According to r2SCAN meta-GGA, Pt6Cu5As in Immm has a cell volume V (24 atoms) of 330.2 Å³ and a volume per atom of 13.76 Å³. At the SCAN0 level, ordered Cd$_{0.5}$Hg$_{0.5}$Se$_{0.25}$Te$_{0.75}$ in P3m1, trigonal shows a cell volume (8 atoms) of 262.4 Å³. At the r2SCAN meta-GGA level, Sc$_3$P$_2$S in Immm, orthorhombic shows a volume of the unit cell (Z = 2) of 221.2 Å³. At the PET-OMat-S (machine-learned potential) level, Ni2Si in Pmmn shows a unit cell volume (6 atoms) of 66.50 Å³ and a volume per atom of 11.08 Å³.